## bixbyite-type Tb2O3, at T = 600 K
r2SCAN results
100 × F_cubic/F_harmonic at classical thermal displacements: 21
four-phonon scattering as a percentage of all scattering of heat-carrying phonons: 5
percent of lattice heat conduction due to interband phonon tunneling: 14

## PaVO4 (Cmmm, No. 65)
r2SCAN results
effective DOS N_v (T = 300 K): 7.8e+19 per cm³
energy separation to the next valence band of the same spin: 0.87 eV
E_VBM − E_VBM(opposite spin): 1.77 eV

## Nb2TaMo3 (P2/m, No. 10)
PBEsol results
volume per atom: 16 Å3/atom

## CuAgAu2 (Pmm2, No. 25)
r2SCAN results
electronic density of states N(E_F) with SO coupling: 0.26 per eV per atom